DFT results

rhombohedral RbGdS2 (space group R-3m, rhombohedral)
functional: r²SCAN+rVV10
in-plane (ab) hole effective mass: 0.72 mₑ
hole mass parallel to the c-axis: 4.6 mₑ